crystal & space group & functional & phonon free energy at 50 K [meV per atom] & phonon free energy at 100 K [meV per atom] & phonon free energy at 200 K [meV per atom] & phonon free energy at 298 K [meV per atom] & phonon free energy at 600 K [meV per atom] & phonon free energy at 1000 K [meV per atom] \\
\hline
BaLu2O4 & Pnma & DFT-r2SCAN & 50 & 48 & 35 & 13 & -93 & -291 \\